## ordered Hf$_{0.25}$Zr$_{0.75}$ (P6$_3$/mmc)
PET-MAD-S 1.6 (machine-learned potential) results
unit cell volume: 186.9 Å³
number of atoms in the cell: 8